1. rhombohedral potassium iodate [R3m]: r2SCAN hydrostatic charge constant (d$_h$) 47.8 pC/N, minimum principal strain per unit electric field along the polar axis -7.7 pC/N, maximum shear-mode piezoelectric charge coefficient 59.7 pC/N, highest piezoelectric coupling k² for thickness-shear vibration 36.2 %
2. NaZnF3 [R3c]: r2SCAN hydrostatic charge constant (d$_h$) 1.4 pC/N, minimum principal strain per unit electric field along the polar axis -4.4 pC/N, maximum shear-mode piezoelectric charge coefficient 10.9 pC/N, highest piezoelectric coupling k² for thickness-shear vibration 4.3 %
3. CaAlSiN$_3$ (calcium aluminum silicon nitride) [Cc]: r2SCAN hydrostatic charge constant (d$_h$) 0.6 pC/N, maximum shear-mode piezoelectric charge coefficient 6.7 pC/N, highest piezoelectric coupling k² for thickness-shear vibration 4.3 %
4. Cs$_2$NbSCl$_5$ [I4mm]: r2SCAN+rVV10 hydrostatic charge constant (d$_h$) 1.2 pC/N, minimum principal strain per unit electric field along the polar axis 0.4 pC/N, maximum shear-mode piezoelectric charge coefficient 2.8 pC/N, highest piezoelectric coupling k² for thickness-shear vibration 0.1 %